Calculated properties

r²SCAN+U predicts that FeGeO3(OH) (Pmn21) has a bulk modulus B of 185 GPa.
DFT-LDA predicts that LiBaAs (P-6m2) (at 0.5 GPa) has a directional harmonic mean hole mass ⟨1/m_h*⟩⁻¹ of 0.133 m₀.
r²SCAN+rVV10 gives BaPtTe (#198) a mass per unit volume of 8.52 g/cm³, an energy relative to competing phases of 279 meV/atom and a cohesive energy (E_coh) of 4.75 eV per atom.
r2SCAN meta-GGA gives Li5NpO6 (#12) a mass per unit volume of 5.38 g/cm³, an energy relative to competing phases of -12 meV/atom and a cohesive energy (E_coh) of 4.90 eV per atom.
r2SCAN meta-GGA predicts that rubidium hydroxide (#36) has a calculated bandgap of 4.33 eV.
DFT (PBE) gives orthorhombic palladium monogermanide a DOS within ~0.4 eV of E_F of 0.298 states/eV per atom.
HSE06 hybrid DFT predicts that HfSe4Sr2 (#55) has a calculated minimum direct band gap of 1.82 eV.
rev-vdW-DF2 gives AlB3N4 (#186) a calculated bandgap of 4.98 eV.
r²SCAN+rVV10 predicts that Ba2I2O (#72) has a frequency of the highest optical mode at q = 0 neglecting LO–TO splitting of 390 cm^-1, a wavenumber of the most intense Raman band in the 120–400 cm⁻¹ region of 245 cm^-1, a Raman efficiency of the most intense line between 120 and 400 cm⁻¹ of 130.1 10⁻⁹ per cm and steradian, a differential Raman cross-section per unit volume summed over all non-LO lines between 120 and 400 cm⁻¹ of 308.7 10⁻⁹ per cm and steradian and an integrated intensity of the strongest Raman peak between 120 and 400 cm⁻¹ relative to the whole spectrum of 33 %.
r2SCAN meta-GGA gives manganese(IV) selenite (#205) an E_form of -1.19 eV per atom.
DFT (PBEsol) gives ClCsF2Pb (#156) an atomic volume of 25.4 A^3/atom.
GW (G0W0@r²SCAN) predicts that F3NNaNb (#36) has a calculated bandgap of 3.79 eV.